First-principles data

BaGeTeO6 (space group P312)
functional: HSEsol
unit-cell volume: 128.5 Å³
number of formula units Z: 1

LiSbS2 (space group P4/mmm)
functional: PBE+D3(BJ)
unit cell volume (Z = 1): 77.11 Å³

Th2CH3 (space group R-3m)
functional: r2SCAN meta-GGA
unit cell volume (hexagonal axes, 18 atoms): 232.6 Å³

Al2MoC2 (space group P-6m2)
functional: DFT (PBEsol)
cell volume (Z = 2): 116.7 Å³

CdSnO3 (space group R3c)
functional: HSE06 hybrid DFT
volume of the conventional unit cell (hexagonal axes, Z = 6): 370.5 Å³
volume per atom: 12.35 Å³

Ba2OsC2 (space group Cmcm)
functional: r2SCAN meta-GGA
volume of the unit cell: 476.0 Å³
number of formula units Z: 4
volume per atom: 23.80 Å³

Hf3N2 (space group R-3c)
functional: DFT (PBEsol)
cell volume (hexagonal axes): 405.1 Å³
number of formula units Z: 6

TaSiC2 (space group P3m1)
functional: DFT (PBE)
unit cell volume (Z = 4): 198.7 Å³

Al3PAsSb (space group Cm)
functional: optPBE-vdW
cell volume (Z = 2): 297.3 Å³

Th3Pb2 (space group P4/mbm)
functional: r²SCAN+SOC
cell volume: 316.0 Å³
number of atoms in the cell: 10

AgHg2ScSe3S (space group Cm)
functional: r2SCAN meta-GGA
unit cell volume: 441.5 Å³
number of atoms in the cell: 16

brookite (TiO2)
functional: Buckingham (force field)
unit cell volume: 253.6 Å³
number of atoms in the cell: 24

SrLa3SbSe4 (space group C2/c)
functional: r2SCAN meta-GGA
unit cell volume (Z = 8): 2097 Å³
volume per atom: 29.13 Å³

Zn3SnPb2As3Sb3 (space group Cm)
functional: DFT (PBEsol)
conventional cell volume: 682.5 Å³
number of formula units Z: 2

BaIn6Sn2 (space group P4/mmm)
functional: optPBE-vdW
conventional cell volume: 281.6 Å³
number of formula units Z: 1

VCo2Pt2 (space group R-3m)
functional: r2SCAN meta-GGA
volume of the unit cell (hexagonal axes): 198.9 Å³
number of formula units Z: 3
volume per atom: 13.26 Å³